DFT results

AgLaO$_3$ (Pm-3m, no. 221) | WC | volume of the unit cell 65.88 Å³ | number of atoms in the cell 5
Sc3ZnGa2 (P4/mmm) | DFT-HSE06 | unit cell volume 112.4 Å³ | number of formula units Z 1
PbTl$_4$I$_6$ (Pbam, no. 55) | DFT-PBE | unit-cell volume (22 atoms) 938.4 Å³
BaSrAlNbO6 (F-43m) | DFT-r2SCAN | volume of the conventional unit cell (40 atoms) 490.3 Å³ | volume per atom 12.26 Å³
Ir$_2$HfLuGe (Imm2, no. 44) | DFT-PBE | cell volume (10 atoms) 187.8 Å³
Cs2KGaF6 (Fm-3m) | MACE-MPA-0 (machine-learned potential) | unit-cell volume 765.6 Å³ | number of formula units Z 4
CoFe (R-3m) | MACE-MPA-0 (machine-learned potential) | conventional cell volume (hexagonal axes, Z = 3) 69.49 Å³
PbBi$_3$Ge$_5$O$_{18}$As (P1, no. 1) | r²SCANh | unit-cell volume 426.2 Å³ | number of atoms in the cell 28
Pb3MgSe4 (I4/mmm) | GFN1-xTB (tight binding) | unit cell volume 399.8 Å³ | number of atoms in the cell 16 | volume per atom 24.99 Å³
Y$_2$MoO$_7$ (P2$_1$, no. 4) | r²SCAN+rVV10 | unit-cell volume 253.8 Å³ | number of atoms in the cell 20 | volume per atom 12.69 Å³
AlK$_2$F$_6$ (P-3m1, no. 164) | BEEF-vdW | volume of the unit cell (Z = 1) 138.2 Å³ | volume per atom 15.36 Å³
orthorhombic barium hydride | rVV10 | cell volume V (12 atoms) 220.4 Å³
K3Sb2Cl9 (Pnma) | r²SCAN+rVV10 | cell volume (56 atoms) 1690 Å³
Li4RbCsSb2 (Pmm2, #25) | r²SCAN+rVV10 | unit cell volume 242.6 Å³ | number of formula units Z 1
Nb$_2$TiZrN$_4$ (P3m1, no. 156) | DFT-r2SCAN | cell volume V 85.62 Å³ | number of formula units Z 1 | volume per atom 10.70 Å³
B4N3As (Imm2) | GFN1-xTB (tight binding) (remark: doubtful: it relaxed to a cell whose proportions differ from the given one's by over 8%) | unit-cell volume (16 atoms) 163.8 Å³
InLuN$_2$ (R-3m, no. 166) | r²SCAN+rVV10 | unit cell volume (hexagonal axes) 154.4 Å³ | number of atoms in the cell 12 | volume per atom 12.87 Å³
Ga$_3$P$_2$As (P-4m2, no. 115) | DFT-PBEsol | unit cell volume (Z = 2) 250.9 Å³
ZrTiO$_4$ (P-4m2, no. 115) | TPSS | unit cell volume 63.74 Å³ | number of atoms in the cell 6
V$_7$Nb$_6$ (R-3m, no. 166) | DFT-r2SCAN | conventional cell volume (hexagonal axes, Z = 3) 613.2 Å³
ruthenium dioxide (RuO$_2$) (I4$_1$/amd, no. 141) | MACE-MPA-0 (machine-learned potential) | unit cell volume (12 atoms) 150.1 Å³
Ru$_2$Cr (C2/m, no. 12) | r²SCAN+rVV10 | cell volume V (Z = 4) 153.5 Å³ | volume per atom 12.79 Å³
IrPt$_3$Ag$_2$Se$_8$ (R-3m, no. 166) | r²SCAN+rVV10 | cell volume V (hexagonal axes) 911.4 Å³ | number of formula units Z 3
tantalum phosphide (TaP) (P-6m2, no. 187) | DFT-PBEsol | conventional cell volume (Z = 1) 30.94 Å³ | volume per atom 15.47 Å³
GaPtV (P6$_3$/mmc, no. 194) | DFT-PBEsol (remark: not the ground state; doubtful) | cell volume V (6 atoms) 84.62 Å³
AlB2-type tantalum diboride | DFT-HSE06 | unit cell volume 27.20 Å³ | number of atoms in the cell 3 | volume per atom 9.067 Å³
AcPtH2 (R-3m) | DFT-r2SCAN | conventional cell volume (hexagonal axes, Z = 3) 206.6 Å³ | volume per atom 17.22 Å³
CaGe$_2$S$_5$ (Cmce, no. 64) | DFT-r2SCAN | unit cell volume (64 atoms) 1660 Å³
tetrataenite (NiFe) | DFT-r2SCAN | volume of the unit cell 22.34 Å³ | number of formula units Z 1 | volume per atom 11.17 Å³
AuCu$_{15}$Ba$_{16}$O$_{24}$ (Cm, no. 8) | r²SCANh | cell volume 2371 Å³ | number of formula units Z 2
BiAsPI (P3m1, no. 156) | PBE+D3(BJ) | cell volume (Z = 3) 315.7 Å³
TiP-type zirconium monoarsenide (P6$_3$/mmc, no. 194) | MACE-MPA-0 (machine-learned potential) | unit cell volume 164.2 Å³ | number of atoms in the cell 8